r2SCAN+U run on TiF3 (space group Cmmm) finished: distance between the nearest titanium and fluorine atoms = 1.97 Å
r2SCAN meta-GGA run on RbH3Te (space group Pnnm, #58) finished: minimum H–H interatomic distance = 0.75 Å, minimum Te–Te interatomic distance = 2.80 Å, distance between the nearest rubidium and hydrogen atoms = 3.00 Å
r2SCAN meta-GGA run on BaCu2F8 (space group C2, #5) finished: distance between the nearest copper and fluorine atoms = 1.76 Å, distance between the nearest barium and fluorine atoms = 2.69 Å
r2SCAN meta-GGA run on Ca2NiSn3 (space group Cm) finished: distance between the nearest nickel and tin atoms = 2.52 Å, distance between the nearest calcium and nickel atoms = 3.14 Å, distance between the nearest calcium and tin atoms = 3.21 Å
r2SCAN meta-GGA run on SnSiF6 (space group Fm-3m, #225) finished: distance between the nearest silicon and fluorine atoms = 1.70 Å, distance between the nearest tin and fluorine atoms = 2.40 Å
r2SCAN meta-GGA run on Y2Rh3Pt (space group R-3m, #166) finished: minimum Rh–Rh interatomic distance = 2.66 Å, distance between the nearest rhodium and platinum atoms = 2.67 Å, distance between the nearest yttrium and rhodium atoms = 3.12 Å
r2SCAN+rVV10 run on C34H26 (space group P-1, #2) finished: distance between the nearest carbon and hydrogen atoms = 1.08 Å, minimum C–C interatomic distance = 1.35 Å
r2SCAN meta-GGA run on Ni5Rh2Pt2 (space group C2/m) finished: distance between the nearest nickel and rhodium atoms = 2.50 Å, minimum Ni–Ni interatomic distance = 2.52 Å, distance between the nearest nickel and platinum atoms = 2.53 Å
r2SCAN meta-GGA run on Y2Ni15Ir2 (space group R-3m, #166) finished: minimum Ni–Ni interatomic distance = 2.38 Å, minimum Ir–Ir interatomic distance = 2.50 Å, distance between the nearest yttrium and iridium atoms = 2.93 Å
r2SCAN+U run on CsUF5 (space group Imma, #74) finished: distance between the nearest uranium and fluorine atoms = 2.13 Å, distance between the nearest cesium and fluorine atoms = 3.01 Å
r2SCAN meta-GGA run on Li2CeBiS4 (space group P2/m) finished: distance between the nearest lithium and sulfur atoms = 2.76 Å, distance between the nearest bismuth and sulfur atoms = 2.82 Å, distance between the nearest cerium and sulfur atoms = 2.84 Å
r2SCAN+rVV10 run on Cd(NH3)2B6O10N2H6 (space group Fdd2, #43) finished: distance between the nearest nitrogen and hydrogen atoms = 1.01 Å, distance between the nearest boron and oxygen atoms = 1.36 Å, distance between the nearest cadmium and nitrogen atoms = 2.28 Å
r2SCAN+U run on CuZn2WO6 (space group P2_1/c, #14) finished: distance between the nearest copper and oxygen atoms = 1.87 Å, distance between the nearest tungsten and oxygen atoms = 1.89 Å, distance between the nearest zinc and oxygen atoms = 1.98 Å
r2SCAN meta-GGA run on LaRhAsO (space group P4/nmm, #129) finished: distance between the nearest lanthanum and oxygen atoms = 2.39 Å, distance between the nearest rhodium and arsenic atoms = 2.44 Å
r2SCAN meta-GGA run on Au2GaSb (space group R3m, #160) finished: distance between the nearest gold and gallium atoms = 2.65 Å, distance between the nearest gold and antimony atoms = 2.86 Å
r2SCAN meta-GGA run on HoP5 (space group P2_1/m, #11) finished: minimum P–P interatomic distance = 2.16 Å, distance between the nearest holmium and phosphorus atoms = 2.92 Å